{"formula": "Mn₂As₂O₇ (manganese pyroarsenate)", "sg": "P2₁/c", "xc": "r²SCAN", "conventional cell volume [Å³]": 539.4, "number of atoms in the cell": 44}
{"formula": "Hf-Zr-Au compound HfZr₃Au₂", "sg": "P4mm", "xc": "vdW-DF-cx", "unit cell volume [Å³]": 122.4, "number of atoms in the cell": 6}
{"formula": "Ir₃Se₂I₅", "sg": "P1̄", "xc": "r²SCAN+D4", "unit cell volume (20 atoms) [Å³]": 577.4}
{"formula": "Pt3Hg3Ga2", "sg": "Pm", "xc": "PET-OMat-S (machine-learned potential)", "volume of the unit cell (Z = 1) [Å³]": 167.2}
{"formula": "yttrium aluminum gallium nitride (YAlGaN₃)", "sg": "P3m1", "xc": "PET-OMAD-S (machine-learned potential)", "volume of the conventional unit cell [Å³]": 63.81, "number of formula units Z": 1, "volume per atom [Å³]": 10.63}
{"formula": "calcium lanthanum germanide (Ca₃La₂Ge₃)", "sg": "P6₃/mcm", "xc": "r²SCAN", "unit cell volume (Z = 2) [Å³]": 480.2}
{"formula": "Na2LaSbTe2S2", "sg": "P2/m", "xc": "r²SCAN+D3(BJ)-ATM", "conventional cell volume (8 atoms) [Å³]": 229.8}
{"formula": "cerium ruthenium aluminum oxide (Ce₂RuAlO₆)", "sg": "P4/mmm", "xc": "SevenNet-0 (machine-learned potential)", "unit cell volume (Z = 1) [Å³]": 115.2}
{"formula": "strontium calcium oxide (Sr₄CaO₅)", "sg": "I4/m", "xc": "rigid-ion Morse (force field)", "cell volume V [Å³]": 326.3, "number of atoms in the cell": 20}
{"formula": "In2Ga3N5", "sg": "Imm2", "xc": "GGA-PBEsol", "unit cell volume [Å³]": 257.9, "number of formula units Z": 2}
{"formula": "magnesium zinc mercury sulfide (MgZnHg₂S₄)", "sg": "Cm", "xc": "SevenNet-l3i5 (machine-learned potential)", "unit cell volume (16 atoms) [Å³]": 387.9}
{"formula": "B1 lead telluride", "xc": "SevenNet-0 (machine-learned potential)", "unit cell volume (8 atoms) [Å³]": 283.3, "volume per atom [Å³]": 35.41}
{"formula": "AgGa2PSe2", "sg": "I-4m2", "xc": "GGA-PBEsol", "unit cell volume [Å³]": 274.0, "number of atoms in the cell": 12}
{"formula": "NiAg8", "sg": "I4/mmm", "xc": "MACE-MPA-0 (machine-learned potential)", "unit cell volume [Å³]": 310.2, "number of formula units Z": 2}
{"formula": "La₃CSb", "sg": "P6₃/mmc", "xc": "r²SCAN", "unit-cell volume (Z = 2) [Å³]": 275.8, "volume per atom [Å³]": 27.58}
{"formula": "molybdenum platinum silicide (MoPtSi)", "sg": "F4̄3m", "xc": "MACE-MPA-0 (machine-learned potential)", "volume of the conventional unit cell (Z = 4) [Å³]": 202.7}
{"formula": "CaCs₂I₂Cl₂", "sg": "I4/mmm", "xc": "LDA", "cell volume [Å³]": 593.2, "number of atoms in the cell": 14}
{"formula": "Cu-Ag-In compound CuAg₂In", "sg": "I4/mmm", "xc": "HSE", "unit cell volume (Z = 2) [Å³]": 138.2, "volume per atom [Å³]": 17.28}
{"formula": "yttrium ruthenium tungsten oxide (YRuWO₆)", "sg": "Pna2₁", "xc": "r²SCAN", "unit cell volume [Å³]": 424.4, "number of formula units Z": 4}
{"formula": "Mn-Fe compound Mn₅Fe", "sg": "Cmmm", "xc": "r²SCAN", "cell volume (Z = 2) [Å³]": 162.1}
{"formula": "magnesium zinc platinum oxide (MgZnPt₂O₆)", "sg": "R3", "xc": "B3PW91", "unit cell volume (hexagonal axes, 30 atoms) [Å³]": 317.4}
{"formula": "tantalum gallium carbide (Ta₃GaC)", "sg": "Cmcm", "xc": "GGA-PBEsol", "unit-cell volume [Å³]": 287.8, "number of formula units Z": 4, "volume per atom [Å³]": 14.39}
{"formula": "GaLiSi₂N₄", "sg": "Cc", "xc": "HSE", "cell volume [Å³]": 313.0, "number of atoms in the cell": 32}
{"formula": "C₅H₆N₄O₄", "sg": "P2₁/c", "xc": "r²SCAN+rVV10", "unit-cell volume [Å³]": 725.0, "number of formula units Z": 4}